Computed values

Within BLYP, CrRhTlO6 (P312) (remark: doubtful) is found to have a total magnetic moment per formula unit of 0.08 μB.